Simulation summary

BaAl(BO$_3$)F$_2$ in P6$_3$/m, No. 176 was studied in r2SCAN, where its shear modulus of elasticity equals 44 GPa and its elastic modulus equals 111 GPa. Ba$_2$GeS$_4$ in Pnma, No. 62 was studied in r²SCAN+rVV10, where its shear modulus of elasticity equals 14.3 GPa, its elastic modulus equals 38.3 GPa, its lateral contraction ratio ν equals 0.33, its mass per unit volume equals 4.20 g/cm³, its modulus of hydrostatic compression equals 36.8 GPa and its A$_U$ equals 2.1. Experiment gives it a density of 4.19 g/cm³ (orthorhombic, calculated from X-ray cell). Tb$_3$ReO$_7$ in Amm2, No. 38 was studied in r2SCAN, where its shear modulus of elasticity equals 74.6 GPa, its elastic modulus equals 191 GPa, its lateral contraction ratio ν equals 0.28, its mass per unit volume equals 8.94 g/cm³, its modulus of hydrostatic compression equals 135 GPa and its A$_U$ equals 0.49. Within r²SCAN+rVV10, Pr2TeS in No. 160 is found to have a shear modulus of elasticity of 42 GPa and an elastic modulus of 106 GPa.